DFT results

## Pr2Ni2Sn in Immm, (001) surface, ending in Pr over Ni2Sn
r2SCAN results
surface energy: 1.02 J/m²

## Al4Cr2O9 in P-3c1, (10-10) surface, ending in O over Al2O2
r2SCAN+U results
surface energy: 2.24 J/m²

## ZnSe(11-20) in R3m, 8.0 Å thin film
HSE06 results
surface energy: 0.32 J/m²
measured: ZnSe (F-43m): surface energy = 0.6 J/m² ((110) face, fracture energy, fracture experiments)

## CaYAgS3(010) in P2_1/m, 7.8 Å thin film
r2SCAN+SOC results
remark: doubtful: it includes the strain energy of another functional's geometry
surface energy: 0.77 J/m²

## TiWN2(11-20) in P3m1, 4.6 Å thin film
HSE06 results
remark: doubtful: it includes the strain energy of another functional's geometry
surface energy: 1.26 J/m²

## Hf3Cu2Ag(311) in Fd-3m
r2SCAN results
surface energy: 1.79 J/m²

## La2Al2Ge3 in C2/m, (100) surface
r2SCAN+rVV10 results
surface energy: 1.09 J/m²

## K3SrNb4O12(100) in Im-3m
r2SCAN results
surface energy: 1.05 J/m²

## AgAu2Sc2InO6(113) in C2/m
r2SCAN results
surface energy: 0.81 J/m²

## Pd7In3(110) in C2/m, 7.8 Å thin film
LDA results
remark: doubtful: it includes the strain energy of another functional's geometry
surface energy: 1.77 J/m²

## CaCu2Al in R3m, (11-20) surface, 6.3 Å film
PBEsol results
surface energy: 1.19 J/m²

## Ba2CuSn3(010) in Fmmm
r2SCAN+rVV10 results
surface energy: 0.89 J/m²

## Tl2RuCl2Br4(001) in C2/m, 5.8 Å thin film
BLYP+SOC results
remark: doubtful: it includes the strain energy of another functional's geometry
surface energy: -0.01 J/m²

## ScPS4(011) in P-1, outermost layer S, subsurface S and Sc
r2SCAN+rVV10 results
surface energy: 0.29 J/m²

## SrHgCd2GeS6(11-1) in Cc
r2SCAN results
surface energy: 0.39 J/m²

## Zn3InAlO6(01-12) in R3m
r2SCAN results
remark: may be polar
surface energy: 1.52 J/m²